According to r2SCAN, beta-Ti has a unit cell volume of 34.45 Å³ and a number of atoms in the cell of 2.
According to PBEsol, YScSe3 (Pnma) has a conventional cell volume of 466.0 Å³ and a number of atoms in the cell of 20.
According to WC, Pd7Cu (Fm-3m) has a volume of the unit cell of 459.0 Å³ and a number of atoms in the cell of 32.
According to PBE, Ba2CaWO6 (I4/m) has a cell volume V of 303.0 Å³ and a number of formula units Z of 2.
At the BEEF-vdW level, ZrTi2S (Cmcm) shows a unit-cell volume (Z = 4) of 263.4 Å³ and a volume per atom of 16.46 Å³.
According to HISS, TaNi (Pm-3m) has a volume of the conventional unit cell (Z = 1) of 28.22 Å³ and a volume per atom of 14.11 Å³.
According to PBEsol, La3Al (Pm-3m) has a volume of the conventional unit cell (4 atoms) of 116.7 Å³.
According to r2SCAN+rVV10, BeAl2Se4 (I-42m) has a unit cell volume (14 atoms) of 310.7 Å³.
According to PET-OMAD-S (machine-learned potential), α-Ta5Si3 (I4/mcm) has a cell volume V of 500.0 Å³ and a number of formula units Z of 4.
At the PBEsol level, Y3Ge2 (R-3) shows a unit cell volume (hexagonal axes, 45 atoms) of 1111 Å³.
At the r2SCAN+rVV10 level, Tl4Zr6CCl18 (C2/m) shows a unit cell volume (58 atoms) of 1495 Å³.
According to r2SCAN+rVV10, perovskite KMgH3 has a volume of the conventional unit cell of 62.85 Å³ and a number of atoms in the cell of 5.
At the r2SCAN level, Ta2NbV3AsP5 (Cm) shows a unit cell volume of 355.8 Å³, a number of formula units Z of 2 and a volume per atom of 14.82 Å³.
According to mBEEF, Ti6N6TeS2 (P-31m) has a conventional cell volume (Z = 1) of 190.8 Å³.
At the r2SCAN level, Al2CS (R-3m) shows a unit-cell volume (hexagonal axes, Z = 6) of 381.1 Å³.
At the r2SCAN level, Rh2Al (Pnma) shows a volume of the unit cell (Z = 4) of 162.6 Å³.
At the SevenNet-l3i5 (machine-learned potential) level, ZnGeO3 (R32) shows a volume of the unit cell (hexagonal axes) of 307.5 Å³, a number of atoms in the cell of 30 and a volume per atom of 10.25 Å³.
According to rVV10, TaTiMoS6 (P3m1) has a cell volume (Z = 1) of 173.6 Å³ and a volume per atom of 19.29 Å³.
According to optB88-vdW, Rb3Ta2AsS11 (Cc) has a volume of the conventional unit cell (Z = 4) of 1780 Å³.
According to PBEsol, LiBiHf2O6 (I-42m) has a cell volume of 256.0 Å³, a number of formula units Z of 2 and a volume per atom of 12.80 Å³.
At the r2SCAN+D3(BJ) level, Ca2OCl2 (P-3m1) shows a unit cell volume (5 atoms) of 103.8 Å³.
At the PBEsol level, TiWC2 (R-3m) shows a cell volume V (hexagonal axes, Z = 6) of 243.4 Å³.
At the PET-OMat-S (machine-learned potential) level, In2TiO5 (Cmcm) shows a unit cell volume (32 atoms) of 442.2 Å³.
At the rev-vdW-DF2 level, beta-P4S5 shows a cell volume V of 404.8 Å³, a number of formula units Z of 2 and a volume per atom of 22.49 Å³.